Computed values

| compound | space group | functional | formation energy [eV per atom] | experiment |
|---|---|---|---|---|
| Rb2PbCl6 | Fm-3m | r²SCAN | -1.6 | formation enthalpy = -1293 kJ/mol, or -1.489 eV/atom (single crystal, 298 K) |